Simulation summary

Task: estimate the r2SCAN+rVV10 result for rocksalt ErSb (Fm-3m, #225).
Answer: absorption cross section per unit volume of a small sphere in water from 400 to 700 nm 12 μm²/μm³ and absorption cross section per unit volume of a small sphere in water from 700 to 1350 nm 4.5 μm²/μm³